Calculated properties

compound & symmetry & theory & result \\
\hline
Ruddlesden-Popper Ba2ZrO4 & I4/mmm & rigid-ion Morse (force field) & unit-cell volume (14 atoms) 238.5 Å³ \\
MgPt$_5$Al$_4$ & P4/mmm, #123 & r²SCAN-L & unit-cell volume (Z = 1) 148.6 Å³ \\
BaZnAsI & Pmm2, #25 & DFT-PBEsol & unit-cell volume (4 atoms) 150.9 Å³; volume per atom 37.73 Å³ \\
Tl$_2$MoCl$_6$ & I4/mmm, #139 & r²SCAN+U+rVV10 & unit-cell volume 468.0 Å³; number of formula units Z 2 \\
Mg2Ti2Se5 & C2/c & r²SCAN+rVV10 & unit-cell volume (Z = 4) 759.2 Å³ \\
Ru$_7$Co & R$\bar{3}$m, #166 & DFT-PBEsol & unit-cell volume (hexagonal axes) 321.4 Å³; number of atoms in the cell 24 \\
HfTi$_2$VO$_8$ & P2, #3 & DFT-PBE & unit-cell volume (Z = 1) 146.2 Å³ \\
Sc$_2$Tc$_3$Al & P6$_3$/mmc, #194 & DFT-r2SCAN & unit-cell volume 201.6 Å³; number of formula units Z 2 \\
hcp zirconium & - & DFT-PBE & unit-cell volume 46.78 Å³; number of atoms in the cell 2; volume per atom 23.39 Å³ \\
HfTiSn & P6$_3$/mmc, #194 & DFT-r2SCAN & unit-cell volume 117.7 Å³; number of formula units Z 2; volume per atom 19.61 Å³ \\
NaRhTe$_2$ & R$\bar{3}$m, #166 & HISS & unit-cell volume (hexagonal axes, Z = 3) 302.7 Å³; volume per atom 25.22 Å³ \\
GdFeO3 & Pnma & r²SCAN+U, at 300 K with vibrations & unit-cell volume (Z = 4) 233.4 Å³ \\
Ga$_7$SbAs$_8$ & Pm, #6 & GFN1-xTB (tight binding) & unit-cell volume (16 atoms) 395.3 Å³ \\
CaZn3Se4 & I-42m & DFT-HSE06 & unit-cell volume (16 atoms) 414.4 Å³; volume per atom 25.90 Å³ \\
bcc lithium & - & DFT-PBEsol & unit-cell volume (2 atoms) 40.89 Å³ \\
Ag$_2$ZnPbS$_4$ & I$\bar{4}$, #82 & r²SCAN+SOC & unit-cell volume 378.5 Å³; number of formula units Z 2 \\